## Pd₆AuZn₂, (010)-oriented film, approximately 11 Å in thickness, {001}-oriented with respect to the parent tetragonal axes
DFT (PBEsol) results
workfunction: 5.1 eV

## KNbPSe₅ in C2/m
r2SCAN+rVV10 results
E_hull: 18 meV per atom
crystal binding energy relative to isolated atoms: 3.85 eV atom⁻¹
density: 4.17 g cm⁻³

## CsKThBr₆ in P-31c
r2SCAN+rVV10 results
EFG Vzz (Cs): 2.89 ×10²¹ V/m²
EFG asymmetry parameter η at the Cs site: 0.00
Cs NQCC (absolute value): 0.239 MHz
frequency of the uppermost Cs NQR line: 0.051 MHz
EFG Vzz (K): 0.57 ×10²¹ V/m²
EFG asymmetry parameter η at the K site: 0.00

## ZrNbMo₂ in P4/mmm
r2SCAN meta-GGA results
optical dielectric constant (real part, 633 nm): -3.4
imaginary part of the dielectric function at 633 nm: 17

## half-Heusler NbIrSn
r2SCAN with spin–orbit coupling results
remark: The undoped crystal's own electrons and holes change the coefficient by 10 μV/K or more up to 10¹⁸ per cm³ at 600 K and up to 10¹⁹ at 900 K, and the second set's often at heavier doping and lower temperature too. Those values, of which some even have their sign reversed, hang on the gap, and on giving electrons and holes the same relaxation time. HSE06 gives these bands a gap of 1.24 eV
intrinsic Seebeck coefficient at 600 K: -337 μV K⁻¹
intrinsic Seebeck coefficient at 900 K: -212 μV K⁻¹

## BaSb₂P in C2/m
SOGGA11 results
remark: doubtful: it relaxed to a cell whose proportions differ from the given one's by over 8%
V/N: 32 Å3/atom

## CsAgMnBr4 in P21/m
r2SCAN+U+rVV10 results
average spin moment per Mn atom including induced moments: 5 μ_B

## Mg₂Pd₃O₈ in C2/m, at 600 kelvin
r2SCAN meta-GGA results
frequency below which phonons contribute 50% of κL in 100 nm grains: 105 cm⁻¹
frequency below which phonons contribute 90% of κL in 100 nm grains: 220 cm⁻¹

## silver hexafluoroarsenate(V) (AgAsF₆) in R-3, conduction electrons
HSE06 with spin–orbit coupling results
thermopower S with 1e+18 carriers/cm³ at 300 K: -432 μV K⁻¹
thermopower S with 1e+19 carriers/cm³ at 300 K: -239 μV K⁻¹
thermopower S with 1e+20 carriers/cm³ at 300 K: -83 μV K⁻¹

## Mn₃As in Cmcm
PBEsol+DMFT at 600 K with a fixed double counting results
magnetic-ion character at the poorer band edge in DMFT, set to 0 if gapless or if a wide band determines the gap: 0.00 %
DMFT average long-lived local moment per Mn atom: 3.34 μ_B

## Mg₄Rh₅In in P4/mmm
r2SCAN meta-GGA results
bare plasma frequency ωpl: 6.04 eV
rms electron group velocity at EF: 7.17 ×10⁵ m/s
bulk resistivity × electron mean free path: 10.0 ×10⁻¹⁶ Ω m²
lowest Drude plasma frequency: 5.05 eV
maximum plasma energy ħω_p: 6.48 eV
resistivity–mean free path product along the best axis: 8.55 ×10⁻¹⁶ Ω m²

## K3PaSe8 in I-42m
r2SCAN+rVV10 shifted to the HSE06 gap results
ordinary-ray index of refraction at a wavelength of 589 nm: 2.61
index of refraction for c-polarized light (589 nm): 3.12